Computed values

[HSE06 hybrid DFT] calcium metavanadate (Pbcn): theoretical smallest direct gap = 3.88 eV